Computed values

* Cr2GaC (P63/mmc): B3LYP (remark: in its own antiferromagnetic order) total magnetic moment per formula unit 0.00 μB
* Na3PaTe4 (I-43m): r2SCAN+rVV10 total magnetic moment per formula unit 0.00 μB
* Zr3DyN2 (I4/mmm): DFT (r2SCAN) (remark: 4f moments left out) total magnetic moment per formula unit 0.00 μB
* Al2Co3Fe (P4/mmm): r2SCAN-L total magnetic moment per formula unit 5.13 μB
* LaMn2Si2 (I4/mmm): WC (remark: other calculations of this phase find no net moment) total magnetic moment per formula unit 3.69 μB
* MoAg2BaS4 (I222): DFT (PBEsol) (remark: not the ground state) total magnetic moment per formula unit 1.86 μB
* CdCo2Fe (P4/mmm): PBEsol+SOC (remark: another spin order may be lower) total magnetic moment per formula unit 5.68 μB
* iridium trisilicide (IrSi3) (P63mc): B3LYP total magnetic moment per formula unit 0.00 μB
* BeLuAsTe (P3m1): DFT (r2SCAN) total magnetic moment per formula unit 0.00 μB
* radium selenide (RaSe) (Cmcm): r2SCAN+rVV10 total magnetic moment per formula unit 0.00 μB
* Ni7Co3 (Amm2): DFT (r2SCAN) total magnetic moment per formula unit 10.84 μB
* perovskite caesium calcium hydride: DFT (PBE) total magnetic moment per formula unit 0.00 μB
* LiY2AlB8 (Amm2): DFT (r2SCAN) total magnetic moment per formula unit 0.00 μB
* MnC2N2S2 (P-1): DFT (LDA) total magnetic moment per formula unit 0.00 μB
* Pd4Mn3Fe2 (C2/m): HISS (remark: not the ground state) total magnetic moment per formula unit 20.56 μB
* Ni5CoPtRu (P4/mmm): WC (remark: another spin order may be lower) total magnetic moment per formula unit 4.41 μB
* VCo2O5 (C2/c): r2SCAN+U total magnetic moment per formula unit 0.00 μB
* Ti2HfSe4 (C2/m): DFT (r2SCAN) total magnetic moment per formula unit 0.00 μB
* Ni4TlRbS4 (P4/mmm): r2SCAN+rVV10 (remark: the magnetic order is undecided) total magnetic moment per formula unit 5.08 μB
* RuRbCsCl4Br2 (I-4m2): DFT (r2SCAN) (remark: another spin order may be lower) total magnetic moment per formula unit 2.00 μB
* K2NaScO3 (Cmme): r2SCAN+rVV10 total magnetic moment per formula unit 0.00 μB
* MnSbO4 (Cmmm): r2SCAN+U total magnetic moment per formula unit 0.00 μB
* Al2Ge2O7 (Fdd2): DFT (r2SCAN) total magnetic moment per formula unit 0.00 μB
* Hf2Ir5Mn (Amm2): DFT (r2SCAN) (remark: another spin order may be lower) total magnetic moment per formula unit 3.64 μB
* Li2GeOSe2 (Cmc21): DFT (r2SCAN) total magnetic moment per formula unit 0.00 μB
* Ba2Sr3Zn7 (P-62m): DFT (r2SCAN) (remark: the magnetic order is undecided) total magnetic moment per formula unit 0.52 μB
* Y11Al23Ge2N36 (P1): r2SCANh total magnetic moment per formula unit 0.00 μB
* hexagonal AlPdEr: DFT (PBE) (remark: 4f moments left out) total magnetic moment per formula unit 0.00 μB
* MnCr5 (Cmmm): DFT (r2SCAN) (remark: doubtful) total magnetic moment per formula unit 0.40 μB
* PtFe2Mn (P4/mmm): DFT (r2SCAN) total magnetic moment per formula unit 10.22 μB
* CoFe2Mn2 (C2/m): WC (remark: another spin order may be lower) total magnetic moment per formula unit 8.29 μB
* PtIr3Eu2 (R-3m): r2SCAN+SOC (remark: another spin order may be lower) total magnetic moment per formula unit 12.88 μB